Formula	Symmetry	Case	Method	Remark	Result
Ag3Ge3P6Sn2	#217	-	r2SCAN + spin-orbit coupling	The undoped crystal's own electrons and holes change the coefficient by 10 μV/K or more up to 10¹⁸ per cm³ at 300 K, up to 10²⁰ at 600 K and up to 10²⁰ at 900 K, and the second set's often at heavier doping and lower temperature too. Those values, of which some even have their sign reversed, hang on the gap, and on giving electrons and holes the same relaxation time. r2SCAN usually makes a gap too narrow. HSE06 gives these bands a gap of 0.49 eV	300 K conductivity-to-relaxation-time ratio (undoped) 0.021 ×10¹⁸ per Ω m s; 600 K conductivity-to-relaxation-time ratio (undoped) 0.90 ×10¹⁸ per Ω m s; 900 K conductivity-to-relaxation-time ratio (undoped) 3.5 ×10¹⁸ per Ω m s
TiGe2(111) [Fddd] covered by Ag3Sn(100) [Pmmn]	-	-	r2SCAN+rVV10	-	interfacial work of separation 1.33 J m-2; minimum distance across the interface d_min 2.52 Å; work function difference (Ag3Sn minus TiGe2) 0.06 eV
K3Tl(SeO3)2	P-3	-	r2SCAN shifted to the HSE06 gap + spin-orbit coupling	-	n∞ 1.80; electronic part of the relative permittivity (εel) 3.26; index of refraction at 589 nm 1.85; long-wavelength birefringence 0.111; 589 nm birefringence 0.126; Abbe number 22
AgF5Rh	#15	-	r2SCAN	-	calculated electronic band gap 0.0 eV
Al3CoNiPdZr3	#174	-	r2SCAN	-	incompressibility 145 GPa
Ga2La5Rh	#55	-	r2SCAN	-	ε2 at 0.5 eV excluding the intraband (Drude) term 75; ε2 at 0.75 eV excluding the intraband (Drude) term 57; ε2 at 1 eV excluding the intraband (Drude) term 38; ε2 at 1.25 eV excluding the intraband (Drude) term 31; ε2 at 1.5 eV excluding the intraband (Drude) term 23; ε2 at 2 eV excluding the intraband (Drude) term 20
MgMoTeO6 (magnesium tellurite molybdate)	#18	-	r2SCAN+rVV10 and r2SCAN	-	wavenumber of the most intense infrared band 682 cm⁻¹; integrated molar absorption coefficient of the strongest IR band 1280 km/mol; total infrared intensity 8414 km/mol; highest infrared-active longitudinal optical mode frequency 986 cm⁻¹
Ag2AuSbTe4	#10	-	r2SCAN+rVV10	-	dNN(Au–Te) 2.66 Å; dNN(Ag–Te) 2.81 Å; dNN(Sb–Te) 3.04 Å
Au6Mg5	#71	-	r2SCAN	-	bandwidth of hyperbolic dispersion 0.00 eV; average interband dielectric loss factor ε″ over the 800–2500 nm band 45
GaSn	#63	-	r2SCAN	-	bare Drude plasma energy 9.26 eV; minimum unscreened plasma energy over polarizations 8.76 eV; lowest plasmon energy 13.54 eV; localized surface plasmon resonance quality factor −ε1/ε2 at 633 nm 1.3; absorptance averaged over the solar spectrum in the opaque limit 14 %; daylight transmittance of a 10 nm film 10 %
Sb3Te2	#164	-	r2SCAN	-	volume per atom 33 A^3/atom
CrIrP	#62	-	r2SCAN	-	ρλ along the worst axis 928 ×10⁻¹⁶ Ω m²
F6KNa2Tl3	#12	-	r2SCAN	-	average electron effective mass 0.70 mₑ
VWMoSe6	P3m1	-	r2SCAN+rVV10	-	magnetization M 0.1 μB per atom
HfS3	Cmcm	holes	HSE06 + spin-orbit coupling	-	S at carrier concentration 1e+18 cm⁻³ and T = 600 K 636 uV/K; S at carrier concentration 1e+19 cm⁻³ and T = 600 K 439 uV/K; S at carrier concentration 1e+20 cm⁻³ and T = 600 K 258 uV/K; S at carrier concentration 1e+21 cm⁻³ and T = 600 K 135 uV/K
Li2NiO3	#12	600 K	r2SCAN+U	-	median mean free path (MFP) of heat-conducting phonons 9.0 nm; median vg of heat-carrying phonons 4.7 km s⁻¹; τ_median of heat-conducting phonons 1.8 ps